| formula | space group | system | theory | result |
|---|---|---|---|---|
| CrP₄O₁₂ | P1̄, triclinic | - | r2SCAN+U | Cr 3d orbital occupancy per atom 4.0; occupied Cr 3d band center relative to the valence band maximum -2.78 eV; P 3p orbital occupancy per atom 1.1; occupied P 3p band center relative to the valence band maximum -6.36 eV; O 2p orbital occupancy per atom 4.9; occupied O 2p band center relative to the valence band maximum -3.80 eV |
| YBiTeO₆ | P3̄1c, trigonal | conduction electrons | r2SCAN with spin–orbit coupling | highest power factor normalised by the relaxation time at room temperature with a Seebeck coefficient of magnitude no less than 100 microvolts per K 14 ×10¹⁰ W/(m K² s) |